First-principles data

Q: What does r2SCAN+rVV10 give for Ba2ScAlTe5 [Cmc21] (at 600 K)?
A: The a-axis lattice thermal conductivity of a single 100 nm grain is 1.1 W/mK, the b-axis lattice thermal conductivity of a single 100 nm grain is 0.31 W/mK and the grain-interior phonon thermal conductivity parallel to c at 100 nm grain size is 0.45 W/mK.

Task: estimate the r2SCAN+rVV10 result for C16H11AgN4O3 [P-1, No. 2].
Answer: energy above the convex hull 468 meV per atom, cohesive energy of the solid 5.05 eV atom⁻¹ and calculated density 1.85 g cm⁻³

Task: estimate the PET-OMAD-S (machine-learned potential) result for Cs2CaCdSb2 [P-4m2, No. 115].
Answer: volume per atom 37.7 Å^3/atom

Task: estimate the r2SCAN+rVV10 result for AgMgGaSe3 [Cm, No. 8].
Answer: compression modulus 56 GPa

Q: What does r2SCAN+U give for RaLaCuO2(BO3) [P4bm]?
A: The calculated band gap is 1.17 eV.

Q: What does r²SCAN give for KCaAlH6 [P312, No. 149]?
A: The volume per atom is 15.3 Å^3/atom.

Task: estimate the GGA-PBEsol result for SrAlB2O6 [R-3, No. 148] (under 6 GPa pressure).
Answer: density of states within about 0.2 eV of the Fermi energy 0.910 states/eV per atom

Task: estimate the HSE result for substitutional F on the O site in Dy(IO3)3 [P2_1/c, No. 14] (Wyckoff position 4e at (0.37, 0.66, 0.05)) (remark: 4f levels left out).
Answer: (+1/0) level relative to the valence band maximum 2.41 eV, (+1/0) level's depth below the conduction band minimum 2.50 eV, (0/-1) level relative to the valence band maximum 2.99 eV and (0/-1) level's depth below the conduction band minimum 1.91 eV

Q: What does PET-OMAD-S (machine-learned potential) give for HgSnAsSb [I2_12_12_1, No. 24]?
A: The compression modulus is 47 GPa.

Task: estimate the r²SCAN result for YHf4Ru5 [P4/mmm].
Answer: distance between the nearest hafnium and ruthenium atoms 2.74 Å and distance between the nearest yttrium and ruthenium atoms 2.96 Å

Q: What does r2SCAN+SOC give for conduction electrons in Bi7O5F11 [C2, No. 5]?
A: The thermoelectric power at 300 K and a carrier density of 1e+18 cm⁻³ is -613 μV K⁻¹, the thermoelectric power at 300 K and a carrier density of 1e+19 cm⁻³ is -415 μV K⁻¹, the thermoelectric power at 300 K and a carrier density of 1e+20 cm⁻³ is -223 μV K⁻¹ and the thermoelectric power at 300 K and a carrier density of 1e+21 cm⁻³ is -71 μV K⁻¹.

Q: What does r2SCAN+rVV10 give for C15 LaNi2 [Fd-3m, No. 227]?
A: The density of states within about 0.2 eV of the Fermi energy is 0.562 states/eV per atom.

Q: What does r²SCAN give for YNiSi3 [Cmmm, No. 65]?
A: The temperature coefficient of resistance (TCR) at 300 K is 0.37 % per K, the ρ(77 K) is 4.1 μΩ·cm, the 8 nm wire resistivity at 300 K along the best of three axes is 32 μΩ·cm, the current-weighted carrier mean free path ℓ (300 K) is 7.9 nm, the τ_Drude (300 K) is 9.5 fs and the carrier thermal conductivity at 300 K according to the Wiedemann–Franz law is 25 W/mK.

Q: What does r2SCAN+rVV10 give for La5Sb4Te [Immm, No. 71]?
A: The average La Bader charge is 1.58 e, the average Sb Bader charge is -1.64 e and the average Te Bader charge is -1.35 e.

Task: estimate the r2SCAN+U result for InCr2VO6 [R3, No. 146].
Answer: In 5s orbital occupancy per atom 0.5, occupied In 5s band center relative to the valence band maximum -6.34 eV, In 5p orbital occupancy per atom 0.7, occupied In 5p band center relative to the valence band maximum -5.10 eV, Cr 3d orbital occupancy per atom 4.1 and occupied Cr 3d band center relative to the valence band maximum -2.88 eV

Task: estimate the HSE06+SOC result for the In0.125Al0.4375Ga0.4375Sb/In0.4375Ga0.5625As0.75Sb0.25 heterojunction, strained to GaSb (001).
Answer: CBO (In0.4375Ga0.5625As0.75Sb0.25 relative to In0.125Al0.4375Ga0.4375Sb) -1.125 eV, VBO (In0.125Al0.4375Ga0.4375Sb relative to In0.4375Ga0.5625As0.75Sb0.25) 0.149 eV, calculated energy gap of In0.125Al0.4375Ga0.4375Sb 1.079 eV and calculated energy gap of In0.4375Ga0.5625As0.75Sb0.25 0.103 eV

Q: What does r²SCAN give for NbMoCr4 [F-43m, No. 216]?
A: The volume per atom is 13.3 Å^3/atom.

Q: What does derived from AMSET without the carriers' screening of phonons (r2SCAN's bands fitted to HSE06's, with spin-orbit coupling), and from the phonons' Boltzmann equation (r2SCAN+rVV10) give for SiTe [Cmc21]?
A: The zT_max (n-type, 300 K, calculated κ_lat) is 0.0423.

Task: estimate the rev-vdW-DF2 result for SnPb2ZnSeTe3 [Pm, No. 6] (remark: doubtful).
Answer: electron effective mass m* 0.20 mₑ

Task: estimate the r²SCAN result for Al3ScO6 [R-3].
Answer: formation energy per atom -3.26 eV atom⁻¹

Task: estimate the r²SCAN result for ScHfCu2Sn2 [P3m1].
Answer: plasma frequency 2.94 eV, √⟨v_F²⟩ 4.06 ×10⁵ m/s, ρ0λ product 23.4 ×10⁻¹⁶ Ω m², minimum plasma frequency 2.78 eV, maximum Drude plasma frequency 3.02 eV and product of resistivity and electron mean free path along the most favourable axis 22.4 ×10⁻¹⁶ Ω m²

Q: What does r2SCAN+rVV10 with HSE06 band edges give for a F-43m aluminum phosphide (110)/Cmc2_1 ZrGeTe4 (010) stack?
A: The VBO (AlP relative to ZrGeTe4) is -1.30 eV and the CBO (AlP relative to ZrGeTe4) is 0.326 eV.

Task: estimate the HSE result for the In–H complex (In_Zn–H_i) in wurtzite ZnO [P6_3mc, No. 186].
Answer: complex binding energy for In_Zn[+1] + H_i[+1] → (In_Zn-H_i)[+2] (positive means attraction) -0.52 eV and complex binding energy for In_Zn[+1] + H_i[+1] + 2 e⁻ → (In_Zn-H_i)[0] (positive means attraction) -0.37 eV

Task: estimate the r2SCAN+rVV10 result for Sb2SeS2 [Pnma, No. 62].
Answer: b-axis electron effective mass 0.089 mₑ, c-axis electron effective mass 0.87 mₑ and electron effective mass along [100] 1.0 mₑ